WN (tungsten mononitride) (P-62m, hexagonal) by SevenNet-l3i5 (machine-learned potential) → cell volume 66.59 Å³, number of formula units Z 3
LiGaC (F-43m, cubic) by r2SCAN (remark: doubtful: two programs disagree under PBEsol) → cell volume 121.3 Å³, number of atoms in the cell 12